Calculated properties

| formula | space group | functional | unscreened plasma energy of the conduction electrons [eV] | lowest principal unscreened plasma frequency [eV] | energy of the lowest-lying plasmon [eV] | plasmonic quality factor −ε_1/ε_2 at 633 nm | total solar absorptance of an opaque surface [%] | daylight transmission at 10 nm thickness [%] |
|---|---|---|---|---|---|---|---|---|
| tetragonal SrMgZnIn₂ | I4mm | r2SCAN meta-GGA | 5.84 | 5.09 | 10.96 | 0.28 | 34 | 23 |